Simulation summary

HSEsol run on V4WC4N (space group R-3m) finished: calculated bandgap = 0.00 eV
r²SCAN run on Pt6CuSn (space group P4/mmm) finished: avg. Im ε_inter for λ from 800 to 2500 nm = 40
r2SCAN with HSE06 band edges run on YWN3 (space group C2/c), O substitutional on N, 8f site at (0.13, 0.24, 0.15), most favorable growth conditions for the defect (remark: further charges may be stable) finished: E_form at the VBM (q = +1) = -1.44 eV, E_form at the VBM (q = 0) = 1.30 eV
r²SCAN run on CuTa2O6 (space group Imm2) finished: electron DOS effective mass = 13 m₀, electron effective density of states (Nc) at 300 K = 1.1e+21 per cm³, energy separation to the next conduction band of the same spin = 0.00 eV, hole mass = 5.6 m₀, hole DOS mass mdh = 13 m₀, effective density of states at the valence band edge at 300 K = 1.1e+21 per cm³
r²SCAN run on Ba3Pd4Zn2 (space group C2/m) finished: ħω_p (intraband, unscreened) = 3.43 eV, minimum unscreened ħω_p over polarizations = 2.49 eV, ħω of the lowest plasmon = 6.75 eV, −Re(ε)/Im(ε) at a wavelength of 633 nm = 0.15, solar absorptance of an opaque sample = 46 %, VLT (10 nm film) = 42 %
r²SCAN run on Zr2Co (space group Immm) finished: average Bader volume per Zr atom = 18.1 Å^3, average Bader volume per Co atom = 20.5 Å^3
HSE06 + spin-orbit coupling run on Ca2BN2F (space group Pnma), n-type conduction finished: S at carrier concentration 1e+18 cm⁻³ and T = 600 K = -540 μV K⁻¹, S at carrier concentration 1e+19 cm⁻³ and T = 600 K = -347 μV K⁻¹, S at carrier concentration 1e+20 cm⁻³ and T = 600 K = -190 μV K⁻¹, S at carrier concentration 1e+21 cm⁻³ and T = 600 K = -85 μV K⁻¹
PET-OMAD-S (machine-learned potential) run on Ti3CoPt2Si3 (space group P3m1), biaxial ε∥ = -1%, (0001) plane finished: strain energy per atom = 1.541 meV per atom, direction-averaged in-plane stress σip (positive for tension) = -1.669 GPa